LiMoO6P (space group #14) was studied in DFT-r2SCAN, where its ratio of bulk modulus to shear modulus equals 1.57, its longitudinal sound velocity v_L equals 5.69 km s⁻¹, its transverse sound velocity equals 3.34 km s⁻¹, its average elastic wave velocity v_m equals 3.70 km s⁻¹, its Debye temperature θ_D equals 476 K and its minimum phonon thermal conductivity equals 1.3 W/mK.
NiFe7 (space group #229) was studied in DFT-r2SCAN, where its incompressibility equals 192 GPa.
Co-1212 (CoCu2YSr2O7) was studied in r²SCAN+U, where its formation energy equals -2.2 eV per atom.
Within r²SCAN+rVV10, YLiRb2At6 (space group #225) is found to have a convex hull distance ΔE_hull of 42 meV atom⁻¹, a mass density of 5.67 g cm⁻³ and a ΔH_f (incl. SOC) of -1.213 eV per atom.
Within DFT-r2SCAN, NiPr3 (space group #62) is found to have a shear elastic modulus of 14.0 GPa, a Young's modulus of elasticity of 37.5 GPa, a Poisson's ratio of 0.34, a mass density of 6.75 g cm⁻³, a bulk modulus −V(∂P/∂V) of 37.9 GPa and an A^U of 1.0.
A (101)-oriented surface of YbPO4 (ytterbium phosphate) (space group #141) (top layer Yb, then 2 O) was studied in DFT-r2SCAN, where its site-projected magnetic moment of the outermost Yb atoms equals 0.88 μ_B.
A (01-11)-oriented surface of GaSrGeH (space group #156) (top layer H, then Ge, from the bulk band edges) was studied in DFT-r2SCAN, where its conduction band minimum below the vacuum level equals 3.2 eV.
C8H24Cl4N2Pb (space group #36) was studied in r²SCAN+rVV10, where its m*_h,∥c equals 0.45 m₀ and its hole effective mass along the b axis equals 0.47 m₀.